Simulation summary

PBE run on luzonite-type InGa3P4 finished: unit cell volume = 177.4 Å³, number of formula units Z = 1